We ran r2SCAN on CsLi2(OH)3 (space group P21/m) and found that its bulk over shear modulus is 1.77, its longitudinal sound speed is 3.87 km/s, its transverse sound speed is 2.20 km/s, its mean sound speed is 2.45 km/s, its Debye temperature is 324 K and its minimum lattice thermal conductivity is 0.91 W/(m K).
When WMn3B4 (space group Pm) is calculated with r2SCAN, the nearest neighbours (B–B) is 1.80 Å, the nearest neighbours (Mn–B) is 2.17 Å and the nearest neighbours (W–B) is 2.27 Å.